DFT results

Calculations on Nb2V4N3 (C2, No. 5) with PBEsol yield a cell volume (Z = 2) of 202.1 Å³ and a volume per atom of 11.23 Å³.
With PET-MAD (a learned potential that was trained on r2SCAN), at its own relaxed structure and not DFT's, we obtain for Nb5Si3 (I4/mcm, No. 140) a cell volume (Z = 4) of 516.5 Å³ and a volume per atom of 16.14 Å³.
Calculations on Al6P5As (P3m1, No. 156) with GFN1-xTB (tight binding) yield a cell volume of 257.6 Å³, a number of formula units Z of 1 and a volume per atom of 21.47 Å³.
With r2SCAN, we obtain for Ta2Se2S (P21/m, No. 11) a cell volume (Z = 2) of 195.3 Å³.